Pb4Fe3InO4(BO3)4 [P-1] by r2SCAN+U+rVV10 → maximum magnetic moment on an individual atom 3.97 μB, μ0M 0.16 T, E(lowest non-FM order) − E(FM) -26 meV per magnetic atom
rhombohedral ordered Mg0.8Zn0.2Se [#160], Al_Zn center, in the growth limit that most favours this defect by r2SCAN+rVV10 with HSE06 band edges (remark: further charges may be stable) → formation energy (charge +1, Fermi level at VBM) -1.93 eV, formation energy (charge -1, Fermi level at VBM) 4.49 eV
orthorhombic Ba2SiO4 [#62], v_Si center, in the growth limit that most favours this defect by r2SCAN with HSE06 band edges (remark: further charges may be stable) → formation energy (charge +3, Fermi level at VBM) -1.42 eV, formation energy (charge +2, Fermi level at VBM) -0.85 eV, formation energy (charge +1, Fermi level at VBM) 0.93 eV, formation energy (charge 0, Fermi level at VBM) 3.00 eV, formation energy (charge -1, Fermi level at VBM) 5.85 eV, formation energy (charge -2, Fermi level at VBM) 8.57 eV
cubic ordered Zn4As2.5P0.5 [#216] by r2SCAN → λ at the reflectance dip 620 nm, reflectivity at the dip 27 %
Sc3Ni4Ga2 [C2/m] by r2SCAN → Ga 4p orbital occupancy per atom 2.8, normalized first moment of the occupied Ga 4p projected density of states about EF -3.11 eV
rhombohedral ordered SrSe0.75S0.25 [#166], Br_Se center, on the 6c site with fractional coordinates (0, 0, 0.25) by r2SCAN+rVV10 with HSE06 band edges → (+/0) thermodynamic transition level above the valence band edge 3.04 eV, (+/0) thermodynamic transition level below the conduction band edge 0.05 eV
MgSnF6 [P312] by HSE06 → electron effective mass 0.61 m₀
monoclinic Sc2Te3 [#11] by r2SCAN + SOC (remark: The undoped crystal's own electrons and holes change the coefficient by 10 μV/K or more up to 10¹⁸ per cm³ at 300 K, up to 10¹⁹ at 600 K and up to 10²⁰ at 900 K, and the second set's often at heavier doping and lower temperature too. Those values hang on the gap, and on giving electrons and holes the same relaxation time. r2SCAN usually makes a gap too narrow. HSE06 gives these bands a gap of 0.56 eV) → intrinsic thermopower along the most conductive direction at 300 K 140 μV K⁻¹, intrinsic thermopower along the most conductive direction at 900 K -22 μV K⁻¹, S (undoped, second-best conducting axis, 900 K) 12 μV K⁻¹